Calculated properties

crystal, space group, method, result
tungsten titanium molybdenum sulfide W2TiMoS8, "P3m1, No. 156", r2SCAN+rVV10, conventional cell volume 220.2 Å³; number of formula units Z 1
intermetallic SrCa4Mg, "P4/mmm, No. 123", WC, conventional cell volume 225.0 Å³; number of formula units Z 1
intermetallic RhPt2Zn, "P4/mmm, No. 123", DFT-r2SCAN, conventional cell volume 57.61 Å³; number of atoms in the cell 4
BaPd4B, Pnma, SevenNet-0 (machine-learned potential), conventional cell volume (Z = 4) 436.7 Å³
1T-tin(IV) sulfide, -, r2SCAN+rVV10, conventional cell volume 69.10 Å³; number of atoms in the cell 3
ZrNb4C2N3, "R-3m, No. 166", PET-MAD-S 1.6 (machine-learned potential), "conventional cell volume (hexagonal axes, Z = 3) 340.8 Å³"
CdTiO3 (cadmium titanium oxide), "P21/c, No. 14", DFT-r2SCAN, conventional cell volume 230.2 Å³; number of atoms in the cell 20; volume per atom 11.51 Å³
intermetallic LaTi2PdAu, "I4mm, No. 107", MACE-MPA-0 (machine-learned potential), conventional cell volume 217.1 Å³; number of atoms in the cell 10
LiAgF3, Pnma, DFT-r2SCAN, conventional cell volume (Z = 4) 262.2 Å³
In3Al3P5Sb, "P3m1, No. 156", PET-MAD-S 1.6 (machine-learned potential), conventional cell volume (12 atoms) 291.4 Å³
yttrium tin molybdenum oxide Y2SnMoO8, "I-4, No. 82", DFT-r2SCAN, conventional cell volume (Z = 2) 299.6 Å³
SrNi5Si3, Cmcm, DFT-r2SCAN, conventional cell volume (Z = 4) 505.1 Å³
CaLaPdAg, F-43m, DFT (LDA), conventional cell volume 365.1 Å³; number of atoms in the cell 16; volume per atom 22.82 Å³
lead tin telluride PbSnTe2, "R3m, No. 160", r2SCAN+rVV10, conventional cell volume (hexagonal axes) 409.8 Å³; number of formula units Z 3; volume per atom 34.15 Å³
rubidium tin phosphide RbSnP, "R3m, No. 160", DFT-HSE06, "conventional cell volume (hexagonal axes, 9 atoms) 282.7 Å³"
lead cadmium tin telluride Pb2CdSn3Te6, "C2/m, No. 12", DFT (LDA), conventional cell volume 734.7 Å³; number of atoms in the cell 24